A (100)-oriented surface of Ge6 Mo1 V1 W1 (Fmm2, No. 42) (thickness t = 7.0 Å) was studied in MS0, where its N(E) within ~0.2 eV of EF equals 0.586 states/eV per atom, its DOS spin polarization near EF equals -13.39 % and its highest spin moment of any atom equals 2.097 μ_B. CeThN2Te (I4mm) was studied in r²SCAN + spin-orbit coupling, where its valence-band spin splitting Δv equals 0.00 meV, its valence-band spin-splitting coefficient α equals 0.11 eV Å and its magnitude of the conduction-band spin splitting equals 110 meV.